{"formula": "double perovskite Ba2ZnMoO6", "case": "K_{Ba} center", "xc": "DD-RSH-CAM", "transition level above valence band (+1/0) [eV]": 1.41, "transition level below conduction band (+1/0) [eV]": 3.09, "transition level above valence band (0/-1) [eV]": 1.68, "transition level below conduction band (0/-1) [eV]": 2.83}
{"formula": "SrGaTaO5", "sg": "C2/c", "case": "V_{O} center, Wyckoff position 8f (0.2, 0.44, 0.91)", "xc": "DD-RSH-CAM", "remark": "further charges may be stable", "transition level above valence band (+2/0) [eV]": 4.55, "transition level below conduction band (+2/0) [eV]": 2.26}
{"formula": "V2O3(SeO4)2", "sg": "C2/c", "case": "O_{i} center", "xc": "DD-RSH-CAM", "transition level above valence band (+2/0) [eV]": 2.87, "transition level below conduction band (+2/0) [eV]": 2.57}
{"formula": "norsethite BaMg(CO3)2", "sg": "R-3c", "case": "vanadium substituting for magnesium", "xc": "HSE06", "transition level above valence band (-1/-3) [eV]": 6.24, "transition level below conduction band (-1/-3) [eV]": 0.03}
{"formula": "AgIn5Se8", "sg": "P-42m", "case": "V_{Ag} center", "xc": "r²SCAN+rVV10 with HSE06 band edges", "remark": "further charges may be stable", "transition level above valence band (0/-1) [eV]": 0.51, "transition level below conduction band (0/-1) [eV]": 0.67}
{"formula": "AuGaS2", "sg": "Cc", "case": "Mg on Ga's site", "xc": "r²SCAN with HSE06 band edges", "transition level above valence band (0/-1) [eV]": 0.07, "transition level below conduction band (0/-1) [eV]": 2.07}
{"formula": "CaSe2O5", "sg": "Pbca", "case": "F_{O} center, 8c (0.1, 0.52, 0.18)", "xc": "r²SCAN with HSE06 band edges", "remark": "further charges may be stable", "transition level above valence band (+1/0) [eV]": 2.23, "transition level below conduction band (+1/0) [eV]": 2.67, "transition level above valence band (0/-1) [eV]": 2.85, "transition level below conduction band (0/-1) [eV]": 2.05}
{"formula": "GeAs2O4", "sg": "P2_1/c", "case": "V_{Ge} center", "xc": "r²SCAN with HSE06 band edges", "remark": "further charges may be stable", "transition level above valence band (-1/-2) [eV]": 1.67, "transition level below conduction band (-1/-2) [eV]": 2.31}
{"formula": "γ-Ca2SiO4", "case": "V_{Ca} center, Wyckoff position 4a (0, 0, 0)", "xc": "HSE06", "transition level above valence band (-1/-2) [eV]": 1.55, "transition level below conduction band (-1/-2) [eV]": 4.40}
{"formula": "BiCdS2Br", "sg": "C2/m", "case": "Cd_{Bi} center", "xc": "r²SCAN with HSE06 band edges", "transition level above valence band (+1/0) [eV]": 0.48, "transition level below conduction band (+1/0) [eV]": 2.10, "transition level above valence band (0/-1) [eV]": 0.51, "transition level below conduction band (0/-1) [eV]": 2.07}
{"formula": "Cd3ZnS4", "sg": "P-43m", "case": "S_{i} center", "xc": "HSE06", "transition level above valence band (+2/+1) [eV]": 0.20, "transition level below conduction band (+2/+1) [eV]": 2.13, "transition level above valence band (+1/0) [eV]": 0.59, "transition level below conduction band (+1/0) [eV]": 1.74}
{"formula": "Ag2PO3F", "sg": "C2/c", "case": "Cd_{Ag} center, Wyckoff position 4a (0, 0, 0)", "xc": "HSE06", "transition level above valence band (+1/0) [eV]": 2.58, "transition level below conduction band (+1/0) [eV]": 0.09}
{"formula": "CaSc2O4", "sg": "Cmcm", "case": "Li_{Ca} center", "xc": "DD-RSH-CAM", "remark": "further charges may be stable", "transition level above valence band (+1/-1) [eV]": 1.66, "transition level below conduction band (+1/-1) [eV]": 4.25}
{"formula": "YF3", "sg": "P6_3/m", "case": "Mg_{Y} center", "xc": "r²SCAN with HSE06 band edges", "transition level above valence band (0/-1) [eV]": 2.91, "transition level below conduction band (0/-1) [eV]": 7.52}
{"formula": "CdAs2", "sg": "I4_122", "case": "Se_{As} center", "xc": "HSE06", "remark": "further charges may be stable", "transition level above valence band (+1/0) [eV]": 0.93, "transition level below conduction band (+1/0) [eV]": 0.00}
{"formula": "HfZrO4", "sg": "Pc", "case": "V_{Zr}–Si_{Hf}, alloy in an ordered configuration", "xc": "PBE0", "remark": "the host may rearrange around Si_Hf–v_Zr(-1); Si_Hf–v_Zr(-4) may not be converged; Si_Hf–v_Zr can rearrange into a lower defect", "transition level above valence band (-1/-4) [eV]": 2.01}